Calculated properties

When C19H18O (space group C2) is calculated with r2SCAN+rVV10, the C 2p electron count per atom (filled states) is 2.9, the occupied C 2p band center relative to the valence band maximum is -4.43 eV, the H 1s electron count per atom (filled states) is 0.7, the occupied H 1s band center relative to the valence band maximum is -5.13 eV, the O 2p electron count per atom (filled states) is 4.6 and the occupied O 2p band center relative to the valence band maximum is -2.91 eV.
We ran r²SCAN on BaRuGa3 (space group Cm) and found that its plasma frequency ωp is 1.16 eV, its Fermi velocity vF (rms) is 2.96 ×10⁵ m/s, its ρ0λ product is 125 ×10⁻¹⁶ Ω m², its smallest intraband plasma frequency is 0.61 eV, its plasma frequency along the direction where it is highest is 1.49 eV and its ρ × λ (best axis) is 72.8 ×10⁻¹⁶ Ω m².
When Rb2C14Te3 (space group P1) is calculated with r2SCAN+rVV10, the ΔEf is -0.16 eV atom⁻¹.
We ran r²SCAN on Sr2In2O5 (space group C2/m) and found that its gravimetric heat capacity at constant volume (298 K) is 0.391 J/g·K.